Simulation summary

crystal; space group; method; remark; result
SrH2SeS; P3m1; HSE06+D3(BJ); -; "volume of the unit cell (5 atoms) 109.5 Å³; volume per atom 21.91 Å³"
Ca2GeTe3; No. 71; PBE0; -; "unit cell volume (Z = 2) 368.3 Å³; volume per atom 30.69 Å³"
Ti2WSi2; No. 127; PET-OMAD-S (machine-learned potential); -; cell volume V (Z = 2) 143.8 Å³
As2O2Se; No. 139; MACE-MPA-0 (machine-learned potential); -; "cell volume V 148.0 Å³; number of formula units Z 2"
CsNiPd14BS2; No. 1; r2SCAN meta-GGA; -; "unit-cell volume 337.4 Å³; number of atoms in the cell 19"
Ba2AuInTe5; Cmc21; r2SCAN+rVV10; -; volume of the conventional unit cell (36 atoms) 1278 Å³
Ru5CoSi2Ge; Amm2; DFT (PBEsol); -; "unit cell volume 234.6 Å³; number of atoms in the cell 18"
LaAu2In2; No. 139; MACE-MPA-0 (machine-learned potential); -; "unit cell volume 244.9 Å³; number of atoms in the cell 10"
Si2CGe; No. 115; DFT (PBEsol); -; cell volume (Z = 1) 59.51 Å³
Cd2SeTe; No. 160; Stillinger-Weber (force field); -; "unit cell volume (hexagonal axes) 368.7 Å³; number of formula units Z 3; volume per atom 30.73 Å³"
AgRhSi2; No. 11; HSE06 hybrid DFT; doubtful; "conventional cell volume (Z = 2) 124.3 Å³; volume per atom 15.54 Å³"
ScTaO4; No. 88; DFT (PBEsol); -; "cell volume 256.8 Å³; number of formula units Z 4"